Simulation summary

HgZnSi2As4 in I-4
functional: r²SCAN+rVV10
unit cell volume: 359.2 Å³
number of formula units Z: 2

BrI$_5$MgTh in P1, No. 1
functional: r²SCAN+U+rVV10
unit cell volume (8 atoms): 347.8 Å³

Pb$_7$S$_2$Se$_2$Te$_3$ in P$\bar{1}$, No. 2
functional: MACE-MPA-0 (machine-learned potential)
unit cell volume: 443.1 Å³
number of formula units Z: 1

C$_4$HfSi$_2$V in P3m1, No. 156
functional: r²SCAN
unit cell volume (Z = 1): 95.47 Å³
volume per atom: 11.93 Å³

F$_6$HgLiNa in P312, No. 149
functional: r²SCAN
unit cell volume: 113.3 Å³
number of atoms in the cell: 9

MoP in P-6m2
functional: r²SCAN+SOC
unit cell volume: 28.84 Å³
number of atoms in the cell: 2

Cs2BiF6 in Fm-3m
functional: SevenNet-0 (machine-learned potential)
unit cell volume (Z = 4): 892.6 Å³

YNb3Al8 in R3m
functional: HSE
unit cell volume (hexagonal axes): 602.6 Å³
number of atoms in the cell: 36
volume per atom: 16.74 Å³